Computed values

Crystal, Symmetry, Case, Theory, "Ratio of coherences' conductivity κ_C to total lattice thermal conductivity at 300 K (Boltzmann equation, machine-learned force field) [%]", "4-phonon scattering normalised by total scattering for heat-transporting modes at 300 K (phonon Boltzmann equation, MLFF) [%]", "Λ_50 at 300 K (phonon BTE, MLIP) [nm]"
CdPtO3, Cmcm, temperature: 300, "Boltzmann equation in PET-MAD, on a structure that the potential relaxed and DFT didn't", 1, 10, 19.7
NaBi2InO6, R3, temperature: 300, "Boltzmann equation in PET-MAD, on a structure that the potential relaxed and DFT didn't", 18, 6, 44.1
BiInO3, Pna21, temperature: 300, "Boltzmann equation in PET-MAD, on a structure that the potential relaxed and DFT didn't", 13, 7, 46.6
ZnWN2, P63/mmc, temperature: 300, "Boltzmann equation in PET-MAD, on a structure that the potential relaxed and DFT didn't", 1, 19, 33.2
Ti3Fe4Os2Si3, I-4m2, temperature: 300, "Boltzmann equation in PET-OMat, on a structure that the potential relaxed and DFT didn't", 2, 3, 36.2
PtHfSe2S2, No. 164, temperature: 300, "Boltzmann equation in PET-MAD, on a structure that the potential relaxed and DFT didn't", 0.0, 8, 83.5
RbInMo2O8, R-3, temperature: 300, "Boltzmann equation in PET-MAD, on a structure that the potential relaxed and DFT didn't", 27, 21, 3.6
Cs3Li3Sb2, No. 166, temperature: 300, "Boltzmann equation in PET-OMAD, on a structure that the potential relaxed and DFT didn't", 21, 20, 2.5